{"compound": "LuN (100) grown on MoSe₂ (0001)", "method": "r²SCAN+rVV10", "ideal work of separation [J/m^2]": 0.578, "shortest interfacial contact distance [angstrom]": 3.10, "interface dipole [eV]": -0.602}
{"compound": "AlP (110) grown on BaMg₂As₂ (0001)", "method": "r²SCAN+rVV10", "ideal work of separation [J/m^2]": 0.948, "shortest interfacial contact distance [angstrom]": 2.45, "interface dipole [eV]": 1.54}
{"compound": "P-3m1 Ti2O(0001) on Fm-3m Cu(110), fit 3", "method": "r²SCAN+rVV10", "ideal work of separation [J/m^2]": 4.07, "shortest interfacial contact distance [angstrom]": 2.50, "ΔΦ (Ti₂O relative to Cu) [eV]": 0.255}
{"compound": "Na₂S (110) grown on CaSc₂O₄ (001)", "method": "r²SCAN+rVV10", "ideal work of separation [J/m^2]": 0.76, "shortest interfacial contact distance [angstrom]": 2.47, "interface dipole [eV]": 0.40}
{"compound": "Fm-3m CoSi2(111) on Cmcm SnSe(111)", "method": "r²SCAN+rVV10", "remark": "this method failed a lab check: work of separation", "ideal work of separation [J/m^2]": 0.99}
{"compound": "LaInO₃ (110) grown on BaCu₂O₂ (100)", "method": "r²SCAN+rVV10", "ideal work of separation [J/m^2]": 1.27, "shortest interfacial contact distance [angstrom]": 1.82, "interface dipole [eV]": 0.169}
{"compound": "hexagonal Si₃N₄ (0001) grown on YOF (0001)", "method": "r²SCAN+rVV10", "ideal work of separation [J/m^2]": 1.90, "shortest interfacial contact distance [angstrom]": 1.67, "interface dipole [eV]": 1.92}
{"compound": "Sr₂GeSe₄ (010) grown on BaNb₂O₆ (010)", "method": "r²SCAN+rVV10", "ideal work of separation [J/m^2]": 1.22, "shortest interfacial contact distance [angstrom]": 2.42, "interface dipole [eV]": -0.46}
{"compound": "RbO (001) grown on InOF (101)", "method": "r²SCAN+rVV10", "ideal work of separation [J/m^2]": 0.60, "shortest interfacial contact distance [angstrom]": 2.76, "interface dipole [eV]": -3.46}
{"compound": "La₂O₂Se (01-11) grown on KLaO₂ (10-14), fit 2", "method": "r²SCAN+rVV10", "ideal work of separation [J/m^2]": 0.653, "shortest interfacial contact distance [angstrom]": 2.37, "interface dipole [eV]": 1.56}
{"compound": "P63/mmc Nb2AlC(0001) on P63/mmc Nb2GaC(0001)", "method": "r²SCAN+rVV10", "ideal work of separation [J/m^2]": 5.94, "shortest interfacial contact distance [angstrom]": 3.07, "ΔΦ (Nb₂AlC relative to Nb₂GaC) [eV]": 0.0274}
{"compound": "Fm-3m LiF(100) on Fm-3m SrO(100)", "method": "r²SCAN+rVV10", "ideal work of separation [J/m^2]": 0.449, "shortest interfacial contact distance [angstrom]": 1.98, "interface dipole [eV]": 0.879}
{"compound": "BaSnO₃ (100) grown on NaH (100)", "method": "r²SCAN+rVV10", "ideal work of separation [J/m^2]": 1.50, "shortest interfacial contact distance [angstrom]": 1.77, "interface dipole [eV]": -0.04}
{"compound": "BaAg₂ (011) grown on LaSb (100)", "method": "r²SCAN+rVV10", "ideal work of separation [J/m^2]": 0.88, "shortest interfacial contact distance [angstrom]": 2.81, "ΔΦ (BaAg₂ relative to LaSb) [eV]": -1.63}
{"compound": "TaB₂ (0001) grown on Ti₂GaC (0001)", "method": "r²SCAN+rVV10", "ideal work of separation [J/m^2]": 7.55, "shortest interfacial contact distance [angstrom]": 2.36, "ΔΦ (TaB₂ relative to Ti₂GaC) [eV]": 1.49}
{"compound": "Co₂AlSi₂ (01-11) grown on Pb₂ZrTiO₆ (110) [perovskite (100)]", "method": "r²SCAN+rVV10", "remark": "this method failed a lab check: work of separation", "ideal work of separation [J/m^2]": 1.51}